Calculated properties

| Formula | Space group | System | Theory | Remark | Result |
|---|---|---|---|---|---|
| orthorhombic ZnTa₂O₆ | - | hole transport | r2SCAN with spin–orbit coupling | - | max. power factor/τ (T = 300 K) 9.3 ×10¹⁰ W/(m K² s); max. power factor/τ (T = 600 K) 15 ×10¹⁰ W/(m K² s); max. power factor/τ (T = 900 K) 16 ×10¹⁰ W/(m K² s) |
| ordered Cd₀.₅Zn₀.₅SnAs₂ | No. 82 | hole transport | HSE06 with spin–orbit coupling | - | max. power factor/τ (Seebeck magnitude ≥ 100 μV/K, T = 300 K) 5.6 ×10¹⁰ W/(m K² s); max. power factor/τ (Seebeck magnitude ≥ 100 μV/K, T = 600 K) 26 ×10¹⁰ W/(m K² s) |
| Ag₂SnTeSe₂ | No. 36 | hole transport | HSE06 with spin–orbit coupling | - | max. power factor/τ (T = 300 K) 5.0 ×10¹⁰ W/(m K² s); max. power factor/τ (T = 600 K) 15 ×10¹⁰ W/(m K² s); max. power factor/τ (T = 900 K) 28 ×10¹⁰ W/(m K² s) |
| 3R-MoSeS | - | hole transport | HSE06 with spin–orbit coupling | - | max. power factor/τ (T = 300 K) 3.7 ×10¹⁰ W/(m K² s); max. power factor/τ (T = 600 K) 10 ×10¹⁰ W/(m K² s); max. power factor/τ (T = 900 K) 23 ×10¹⁰ W/(m K² s) |
| SrTi₂O₅ | No. 63 | hole transport | HSE06 with spin–orbit coupling | - | max. power factor/τ (T = 300 K) 16 ×10¹⁰ W/(m K² s); max. power factor/τ (T = 600 K) 32 ×10¹⁰ W/(m K² s); max. power factor/τ (T = 900 K) 47 ×10¹⁰ W/(m K² s) |
| Sr₂Bi₂O₂Se₃ | No. 12 | CB electrons | r2SCAN with spin–orbit coupling | The undoped crystal's own electrons and holes change the coefficient by 10 μV/K or more up to 10¹⁸ per cm³ at 900 K, and the second set's often at heavier doping and lower temperature too. Those values hang on the gap, and on giving electrons and holes the same relaxation time. r2SCAN usually makes a gap too narrow. HSE06 gives these bands a gap of 1.24 eV | max. power factor/τ (T = 300 K) 15 ×10¹⁰ W/(m K² s); max. power factor/τ (T = 600 K) 26 ×10¹⁰ W/(m K² s); max. power factor/τ (T = 900 K) 37 ×10¹⁰ W/(m K² s) |
| MgHfO₃ | No. 148 | CB electrons | HSE06 with spin–orbit coupling | - | max. power factor/τ (T = 300 K) 37 ×10¹⁰ W/(m K² s); max. power factor/τ (T = 600 K) 48 ×10¹⁰ W/(m K² s); max. power factor/τ (T = 900 K) 51 ×10¹⁰ W/(m K² s) |
| cubic YOF | No. 216 | CB electrons | HSE06 with spin–orbit coupling | - | max. power factor/τ (T = 300 K) 17 ×10¹⁰ W/(m K² s); max. power factor/τ (T = 600 K) 44 ×10¹⁰ W/(m K² s); max. power factor/τ (T = 900 K) 64 ×10¹⁰ W/(m K² s) |
| Ag₃TaTe₄ | No. 215 | CB electrons | HSE06 with spin–orbit coupling | - | max. power factor/τ (T = 300 K) 14 ×10¹⁰ W/(m K² s); max. power factor/τ (T = 600 K) 24 ×10¹⁰ W/(m K² s); max. power factor/τ (T = 900 K) 28 ×10¹⁰ W/(m K² s) |
| Ag₂MgGeS₄ | No. 31 | CB electrons | HSE06 with spin–orbit coupling | - | max. power factor/τ (Seebeck magnitude ≥ 100 μV/K, T = 900 K) 9.5 ×10¹⁰ W/(m K² s) |
| Rb₂TiSi₃O₉ | No. 176 | CB electrons | HSE06 with spin–orbit coupling | - | max. power factor/τ (T = 300 K) 27 ×10¹⁰ W/(m K² s); max. power factor/τ (T = 600 K) 29 ×10¹⁰ W/(m K² s); max. power factor/τ (T = 900 K) 25 ×10¹⁰ W/(m K² s) |
| Cu₃AsS₄ | No. 31 | hole transport | r2SCAN with spin–orbit coupling | The undoped crystal's own electrons and holes change the coefficient by 10 μV/K or more up to 10¹⁸ per cm³ at 300 K, up to 10²⁰ at 600 K and up to 10²⁰ at 900 K, and the second set's often at heavier doping and lower temperature too. Those values, of which some even have their sign reversed, hang on the gap, and on giving electrons and holes the same relaxation time. r2SCAN usually makes a gap too narrow. HSE06 gives these bands a gap of 0.94 eV | max. power factor/τ (T = 300 K) 9.6 ×10¹⁰ W/(m K² s); max. power factor/τ (T = 600 K) 27 ×10¹⁰ W/(m K² s); max. power factor/τ (T = 900 K) 42 ×10¹⁰ W/(m K² s) |
| MgZnSn2As4 | I-4 | electrons | HSE06 with spin–orbit coupling | - | max. power factor/τ (Seebeck magnitude ≥ 100 μV/K, T = 300 K) 1.0 ×10¹⁰ W/(m K² s); max. power factor/τ (Seebeck magnitude ≥ 100 μV/K, T = 600 K) 3.1 ×10¹⁰ W/(m K² s) |
| CuBC₄N₄ | No. 215 | CB electrons | HSE06 with spin–orbit coupling | - | max. power factor/τ (T = 300 K) 24 ×10¹⁰ W/(m K² s); max. power factor/τ (T = 600 K) 42 ×10¹⁰ W/(m K² s); max. power factor/τ (T = 900 K) 48 ×10¹⁰ W/(m K² s) |
| Sb₂S₃ | No. 2 | CB electrons | r2SCAN with spin–orbit coupling | - | max. power factor/τ (T = 300 K) 5.3 ×10¹⁰ W/(m K² s); max. power factor/τ (T = 600 K) 13 ×10¹⁰ W/(m K² s); max. power factor/τ (T = 900 K) 18 ×10¹⁰ W/(m K² s) |
| SrAl₂O₄ | No. 173 | hole transport | r2SCAN with spin–orbit coupling | - | max. power factor/τ (T = 300 K) 4.7 ×10¹⁰ W/(m K² s) |
| LiCa₃SbO₆ | No. 167 | hole transport | r2SCAN with spin–orbit coupling | - | max. power factor/τ (T = 300 K) 23 ×10¹⁰ W/(m K² s); max. power factor/τ (T = 600 K) 32 ×10¹⁰ W/(m K² s); max. power factor/τ (T = 900 K) 32 ×10¹⁰ W/(m K² s) |
| AgInTe2 | P-4m2 | holes | HSE06 with spin–orbit coupling | - | max. power factor/τ (T = 300 K) 4.8 ×10¹⁰ W/(m K² s); max. power factor/τ (T = 600 K) 17 ×10¹⁰ W/(m K² s); max. power factor/τ (T = 900 K) 37 ×10¹⁰ W/(m K² s) |
| C₆H₁₆N₂O₁₀Te₂V₂ | No. 2 | CB electrons | r2SCAN with spin–orbit coupling | - | max. power factor/τ (T = 300 K) 8.9 ×10¹⁰ W/(m K² s); max. power factor/τ (T = 600 K) 13 ×10¹⁰ W/(m K² s); max. power factor/τ (T = 900 K) 14 ×10¹⁰ W/(m K² s) |
| LaWBO₆ | No. 4 | hole transport | HSE06 with spin–orbit coupling | - | max. power factor/τ (T = 300 K) 19 ×10¹⁰ W/(m K² s); max. power factor/τ (T = 600 K) 36 ×10¹⁰ W/(m K² s); max. power factor/τ (T = 900 K) 43 ×10¹⁰ W/(m K² s) |
| TlCl₂ | No. 88 | CB electrons | HSE06 with spin–orbit coupling | - | max. power factor/τ (T = 300 K) 16 ×10¹⁰ W/(m K² s); max. power factor/τ (T = 600 K) 27 ×10¹⁰ W/(m K² s); max. power factor/τ (T = 900 K) 29 ×10¹⁰ W/(m K² s) |
| ordered AuBSe₀.₅S₁.₅ | No. 5 | CB electrons | HSE06 with spin–orbit coupling | - | max. power factor/τ (T = 300 K) 6.6 ×10¹⁰ W/(m K² s); max. power factor/τ (T = 600 K) 26 ×10¹⁰ W/(m K² s); max. power factor/τ (T = 900 K) 51 ×10¹⁰ W/(m K² s) |
| BaCaSi | No. 129 | CB electrons | HSE06 with spin–orbit coupling | - | max. power factor/τ (T = 300 K) 2.7 ×10¹⁰ W/(m K² s); max. power factor/τ (T = 600 K) 7.1 ×10¹⁰ W/(m K² s); max. power factor/τ (T = 900 K) 12 ×10¹⁰ W/(m K² s) |
| BaAs₂O₆ | No. 162 | hole transport | HSE06 with spin–orbit coupling | - | max. power factor/τ (T = 300 K) 25 ×10¹⁰ W/(m K² s); max. power factor/τ (T = 600 K) 30 ×10¹⁰ W/(m K² s); max. power factor/τ (T = 900 K) 30 ×10¹⁰ W/(m K² s) |
| CuAlSiSe₄ | No. 82 | CB electrons | HSE06 with spin–orbit coupling | - | max. power factor/τ (T = 300 K) 9.9 ×10¹⁰ W/(m K² s); max. power factor/τ (T = 600 K) 33 ×10¹⁰ W/(m K² s); max. power factor/τ (T = 900 K) 59 ×10¹⁰ W/(m K² s) |
| orthorhombic-I ZrO₂ | - | hole transport | HSE06 with spin–orbit coupling | - | max. power factor/τ (T = 300 K) 15 ×10¹⁰ W/(m K² s); max. power factor/τ (T = 600 K) 34 ×10¹⁰ W/(m K² s); max. power factor/τ (T = 900 K) 45 ×10¹⁰ W/(m K² s) |
| ordered CdTe₀.₂₅Se₀.₇₅ | No. 25 | hole transport | HSE06 with spin–orbit coupling | - | max. power factor/τ (T = 300 K) 6.2 ×10¹⁰ W/(m K² s); max. power factor/τ (T = 600 K) 15 ×10¹⁰ W/(m K² s); max. power factor/τ (T = 900 K) 24 ×10¹⁰ W/(m K² s) |
| Sr₆ZrO₈ | No. 225 | CB electrons | r2SCAN with spin–orbit coupling | - | max. power factor/τ (T = 300 K) 13 ×10¹⁰ W/(m K² s); max. power factor/τ (T = 600 K) 38 ×10¹⁰ W/(m K² s); max. power factor/τ (T = 900 K) 68 ×10¹⁰ W/(m K² s) |
| LaScO3 | R-3c | electrons | HSE06 with spin–orbit coupling | - | max. power factor/τ (T = 300 K) 8.4 ×10¹⁰ W/(m K² s); max. power factor/τ (T = 600 K) 27 ×10¹⁰ W/(m K² s); max. power factor/τ (T = 900 K) 46 ×10¹⁰ W/(m K² s) |
| La₂O₂(O₂) | No. 12 | CB electrons | HSE06 with spin–orbit coupling | - | max. power factor/τ (T = 300 K) 8.2 ×10¹⁰ W/(m K² s); max. power factor/τ (T = 600 K) 26 ×10¹⁰ W/(m K² s); max. power factor/τ (T = 900 K) 47 ×10¹⁰ W/(m K² s) |
| Ag2HgGeTe2Se2 | Fmm2 | holes | r2SCAN with spin–orbit coupling | The undoped crystal's own electrons and holes change the coefficient by 10 μV/K or more up to 10¹⁹ per cm³ at 300 K, up to 10²⁰ at 600 K and up to 10²⁰ at 900 K, and the second set's often at heavier doping and lower temperature too. Those values, of which some even have their sign reversed, hang on the overlap, and on giving electrons and holes the same relaxation time. r2SCAN can close a real gap. HSE06 gives these bands a gap of 0.20 eV | max. power factor/τ (Seebeck magnitude ≥ 100 μV/K, T = 300 K) 14 ×10¹⁰ W/(m K² s) |
| Ba₂TiSe₃S | No. 71 | hole transport | HSE06 with spin–orbit coupling | - | max. power factor/τ (T = 300 K) 12 ×10¹⁰ W/(m K² s); max. power factor/τ (T = 600 K) 33 ×10¹⁰ W/(m K² s); max. power factor/τ (T = 900 K) 52 ×10¹⁰ W/(m K² s) |